Ba2SnTe2S2 [P21/m] by r2SCAN and r2SCAN+rVV10 → highest polar LO phonon frequency 359 cm-1